DFT results

vdW-DF-cx run on ZrRuZn2 [P4/mmm] finished: ΔEf = -0.25 eV/atom
r2SCAN+rVV10 run on triclinic Cu3PdSbSe5 [P-1] finished: ΔEf = -0.23 eV/atom
DFT (r2SCAN) run on trigonal FeIr3Al2 [P-3m1] finished: ΔEf = -0.75 eV/atom
r2SCAN+rVV10 run on orthorhombic NbSe5 [Cmcm] finished: ΔEf = -0.48 eV/atom